Computed values

- LaY2Co2 [C2/c]: r2SCAN convex hull distance ΔE_hull 113 meV per atom, cohesive energy 4.31 eV/atom, total density of states (TDOS) at E_F 0.91 per eV per atom, bare Sommerfeld coefficient 10.70 mJ/(mol K²), theoretical density 6.06 g/cc
- Sc3Ir2Au [P4/mmm]: r2SCAN convex hull distance ΔE_hull 4 meV per atom, cohesive energy 5.99 eV/atom, total density of states (TDOS) at E_F 0.37 per eV per atom, bare Sommerfeld coefficient 5.22 mJ/(mol K²), theoretical density 11.32 g/cc, formation energy with SOC -1.032 eV/atom
- CaZn2 [Fd-3m]: r2SCAN convex hull distance ΔE_hull 41 meV per atom, cohesive energy 1.95 eV/atom, total density of states (TDOS) at E_F 0.51 per eV per atom, bare Sommerfeld coefficient 3.60 mJ/(mol K²), theoretical density 4.82 g/cc
- LaNi4Pd8 [I4/mmm]: r2SCAN convex hull distance ΔE_hull 27 meV per atom, cohesive energy 4.51 eV/atom, total density of states (TDOS) at E_F 0.73 per eV per atom, bare Sommerfeld coefficient 22.5 mJ/(mol K²), theoretical density 10.42 g/cc
- Ti2PdPtGa2 [P-6m2]: r2SCAN convex hull distance ΔE_hull 5 meV per atom, cohesive energy 4.92 eV/atom, total density of states (TDOS) at E_F 0.39 per eV per atom, bare Sommerfeld coefficient 5.46 mJ/(mol K²), theoretical density 9.74 g/cc, formation energy with SOC -0.783 eV/atom
- A15 V3Pd [Pm-3n]: r2SCAN lowest optical-branch frequency at the BZ center (negative for an imaginary mode) 91.62 cm^-1, direction-averaged CLTE at 300 K 7.261 10⁻⁶/K, overall Grueneisen parameter (T = 300 K) 1.596, heat capacity C_p at 300 K 96.92 J/(mol K), S_298.15 117.28 J/(mol K)
- La2V5Sb3 [Amm2]: PET-OMat, harmonic, on a structure that the potential relaxed and DFT didn't edge ratio ν_high/ν_low of the lowest-lying vibrational band gap predicted by an ML potential (1 for a gapless spectrum) 1, E_ZP (ML potential) 28.9 meV per atom, harmonic lattice entropy at 298 K from ML force field phonons 363 J/(mol K)
- Ce5O4N [I4/m]: r2SCAN convex hull distance ΔE_hull 1 meV per atom, cohesive energy 6.44 eV/atom, total density of states (TDOS) at E_F 0.48 per eV per atom, bare Sommerfeld coefficient 11.3 mJ/(mol K²), theoretical density 8.11 g/cc
- Mo3Ti2S5Se5 [Cm]: PBEsol+DMFT Sommerfeld constant 12.00 mJ/(mol K²)
- RbLiSe [P4/nmm]: r2SCAN+rVV10 Cv (T = 50 K) 29.4 J/(mol K), Cv (T = 100 K) 49.2 J/(mol K), Cv (T = 200 K) 64.8 J/(mol K), Cv (T = 298 K) 69.9 J/(mol K), Cv (T = 600 K) 73.5 J/(mol K), Cv (T = 1000 K) 74.4 J/(mol K)
- CuAg2Zn4 [C2/m]: r2SCAN convex hull distance ΔE_hull 98 meV per atom, cohesive energy 2.20 eV/atom, total density of states (TDOS) at E_F 0.26 per eV per atom, bare Sommerfeld coefficient 4.27 mJ/(mol K²), theoretical density 8.52 g/cc
- YCoF5 [C2/c]: r2SCAN+U vibrational entropy at 50 K 15.4 J/(mol K), vibrational entropy at 100 K 53.2 J/(mol K), vibrational entropy at 200 K 126.7 J/(mol K), vibrational entropy at 298 K 182.7 J/(mol K), vibrational entropy at 600 K 295.4 J/(mol K), vibrational entropy at 1000 K 382.2 J/(mol K)
- Rb3TaS4 [Pnma]: r2SCAN+rVV10 vibrational entropy at 50 K 64.8 J/(mol K), vibrational entropy at 100 K 146.4 J/(mol K), vibrational entropy at 200 K 256.0 J/(mol K), vibrational entropy at 298 K 327.2 J/(mol K), vibrational entropy at 600 K 461.6 J/(mol K), vibrational entropy at 1000 K 562.4 J/(mol K)
- TiMo2S4Se2 [P-3m1]: PBEsol+DMFT Sommerfeld constant 7.398 mJ/(mol K²)
- MnSnTe2 [R-3m]: r2SCAN+rVV10 convex hull distance ΔE_hull 54 meV per atom, cohesive energy 3.36 eV/atom, total density of states (TDOS) at E_F 0.04 per eV per atom, bare Sommerfeld coefficient 0.40 mJ/(mol K²), theoretical density 6.34 g/cc, formation energy with SOC -0.360 eV/atom
- MgW2O6 [Pmn21]: r2SCAN+U vibrational entropy at 50 K 9.0 J/(mol K), vibrational entropy at 100 K 36.0 J/(mol K), vibrational entropy at 200 K 104.4 J/(mol K), vibrational entropy at 298 K 165.6 J/(mol K), vibrational entropy at 600 K 298.8 J/(mol K), vibrational entropy at 1000 K 407.7 J/(mol K)
- Rb2Cu3ZnF12 [R-3m]: r2SCAN convex hull distance ΔE_hull 0.0 meV per atom, cohesive energy 3.63 eV/atom, total density of states (TDOS) at E_F 0.24 per eV per atom, bare Sommerfeld coefficient 10.4 mJ/(mol K²), theoretical density 4.17 g/cc
- RuIrO4 [Pmn21], (001) biaxial strain, ε_∥ = +2.4%, ε_⊥ = 0: PBEsol+DMFT Sommerfeld constant 13.488 mJ/(mol K²)
- Sc3TiTa3N8 [R-3m]: r2SCAN convex hull distance ΔE_hull 62 meV per atom, cohesive energy 6.99 eV/atom, total density of states (TDOS) at E_F 0.24 per eV per atom, bare Sommerfeld coefficient 8.4 mJ/(mol K²), theoretical density 8.30 g/cc, formation energy with SOC -1.721 eV/atom
- RhIr5Ga6 [Cmmm]: r2SCAN convex hull distance ΔE_hull 7 meV per atom, cohesive energy 5.32 eV/atom, total density of states (TDOS) at E_F 0.32 per eV per atom, bare Sommerfeld coefficient 9.0 mJ/(mol K²), theoretical density 14.86 g/cc, formation energy with SOC -0.458 eV/atom
- RbYbInSe3 [Cmcm]: r2SCAN+rVV10 convex hull distance ΔE_hull 65 meV per atom, cohesive energy 3.76 eV/atom, total density of states (TDOS) at E_F 0.53 per eV per atom, bare Sommerfeld coefficient 7.56 mJ/(mol K²), theoretical density 5.54 g/cc, formation energy with SOC -1.446 eV/atom
- Na3PdH4 [Pmn21]: r2SCAN convex hull distance ΔE_hull 63 meV per atom, cohesive energy 2.33 eV/atom, total density of states (TDOS) at E_F 0.12 per eV per atom, bare Sommerfeld coefficient 2.32 mJ/(mol K²), theoretical density 2.85 g/cc
- Gd3Mg3PtGe2 [P-62m]: r2SCAN convex hull distance ΔE_hull 0.0 meV per atom, cohesive energy 4.27 eV/atom, total density of states (TDOS) at E_F 0.42 per eV per atom, bare Sommerfeld coefficient 9.00 mJ/(mol K²), theoretical density 7.41 g/cc, formation energy with SOC -0.865 eV/atom
- NiCr5S8 [P-1]: r2SCAN convex hull distance ΔE_hull 13 meV per atom, cohesive energy 4.22 eV/atom, total density of states (TDOS) at E_F 0.21 per eV per atom, bare Sommerfeld coefficient 7.1 mJ/(mol K²), theoretical density 4.09 g/cc